Computed values

Ca2Rh2Zn3Ga intermetallic in Cm, no. 8 / DFT-r2SCAN / reflectivity (450 nm) 57 % / reflectivity (550 nm) 58 % / reflectivity (633 nm) 59 % / reflectivity (650 nm) 60 %
Ca2Ge2O6(O2) in P1, no. 1 / DFT-r2SCAN (remark: the magnetic order is undecided) / largest local moment 0.58 μB / magnetization 0.05 T